Calculated properties

| Formula | Symmetry | Functional | Result |
|---|---|---|---|
| tetragonal CuPt₄NiFe₂ | P4mm, No. 99 | r²SCAN | unit cell volume (8 atoms) 108.9 Å³ |
| trigonal CaBaLi₂Sb₂ | P3̄m1, No. 164 | r²SCAN | unit cell volume 168.1 Å³; number of atoms in the cell 6 |
| orthorhombic TaCa₂CsO₅ | Immm, No. 71 | vdW-DF3-opt2 | unit cell volume (Z = 2) 270.0 Å³ |
| rhombohedral Zn₃Mg₄Se₅Te₂ | R3m, No. 160 | r²SCAN | unit cell volume (hexagonal axes) 891.2 Å³; number of atoms in the cell 42 |
| orthorhombic Nb₂TiHfN₄ | Pmm2, No. 25 | r²SCAN | unit cell volume (8 atoms) 84.76 Å³ |
| hexagonal Pd₅Ca | P6/mmm, No. 191 | r²SCAN | unit cell volume (Z = 1) 107.4 Å³ |
| tetragonal ScLuSi | I4/mmm, No. 139 | MACE-MPA-0 (machine-learned potential) | unit cell volume (12 atoms) 262.9 Å³; volume per atom 21.90 Å³ |
| antifluorite magnesium germanide | Fm3̄m, No. 225 | PET-OMAD-S (machine-learned potential) | unit cell volume (Z = 4) 257.1 Å³; volume per atom 21.43 Å³ |